intermetallic Ti2Pd6Cu in Fmmm; DFT-r2SCAN; energy above the hull (EAH): 80 meV per atom; E_coh per atom: 4.71 eV atom⁻¹; DOS at E_F: 0.51 per eV per atom; Sommerfeld constant without mass enhancement: 10.80 mJ/(mol K²); density: 10 g/cm^3
calcium rhodium cobalt phosphide (CaRhCoP2) in I-4m2, +3% shear strain between [110] and [001]; PBEsol+DMFT; γ_el: 11.430 mJ/(mol K²)
NbNi3 in Pmmn; PBEsol+DMFT; γ_el: 7.720 mJ/(mol K²)
iron silver antimonide (FeAgSb6) in C2/m; r²SCAN+rVV10; energy above the hull (EAH): 95 meV per atom; E_coh per atom: 3.01 eV atom⁻¹; DOS at E_F: 0.32 per eV per atom; Sommerfeld constant without mass enhancement: 6.00 mJ/(mol K²); density: 7.23 g/cm^3; SOC-corrected formation energy: 0.097 eV atom⁻¹